DFT results

We ran r2SCAN on B4MgSc in Immm and found that its energy above hull is 5 meV/atom, its cohesive energy is 5.62 eV/atom, its states at Fermi level is 0.17 per eV per atom, its unenhanced Sommerfeld coefficient is 2.40 mJ/(mol K²) and its density is 3.17 g/cm³.
When Ga8Mg3 in C2/m is calculated with r2SCAN, the energy above hull is 86 meV/atom, the cohesive energy is 2.58 eV/atom, the states at Fermi level is 0.33 per eV per atom, the unenhanced Sommerfeld coefficient is 8.6 mJ/(mol K²) and the density is 5.20 g/cm³.
We ran r2SCAN on GePt9Sn2 in P4/mmm and found that its energy above hull is 48 meV/atom, its cohesive energy is 5.46 eV/atom, its states at Fermi level is 0.32 per eV per atom, its unenhanced Sommerfeld coefficient is 9.0 mJ/(mol K²), its density is 17.93 g/cm³ and its formation energy with spin-orbit coupling is -0.290 eV/atom.
We ran r2SCAN on Ag2InMg6 in Immm and found that its energy above hull is 41 meV/atom, its cohesive energy is 2.16 eV/atom, its states at Fermi level is 0.31 per eV per atom, its unenhanced Sommerfeld coefficient is 6.66 mJ/(mol K²) and its density is 4.09 g/cm³.
When Al3Hf5N in P63/mcm is calculated with r2SCAN, the energy above hull is 50 meV/atom, the cohesive energy is 6.01 eV/atom, the states at Fermi level is 0.56 per eV per atom, the unenhanced Sommerfeld coefficient is 11.97 mJ/(mol K²), the density is 10.33 g/cm³ and the formation energy with spin-orbit coupling is -0.746 eV/atom.
When MnRu2W in Fm-3m is calculated with r2SCAN, the energy above hull is 0.0 meV/atom, the cohesive energy is 6.08 eV/atom, the states at Fermi level is 0.24 per eV per atom, the unenhanced Sommerfeld coefficient is 2.24 mJ/(mol K²), the density is 12.77 g/cm³ and the formation energy with spin-orbit coupling is -0.128 eV/atom.
We ran r2SCAN on Ni3RhY2 in R-3m and found that its energy above hull is 36 meV/atom, its cohesive energy is 5.09 eV/atom, its states at Fermi level is 0.98 per eV per atom, its unenhanced Sommerfeld coefficient is 13.86 mJ/(mol K²) and its density is 8.05 g/cm³.
We ran r2SCAN on CoS8Ti4 in C2/m and found that its energy above hull is 0.0 meV/atom, its cohesive energy is 5.05 eV/atom, its states at Fermi level is 0.30 per eV per atom, its unenhanced Sommerfeld coefficient is 9.2 mJ/(mol K²) and its density is 3.67 g/cm³.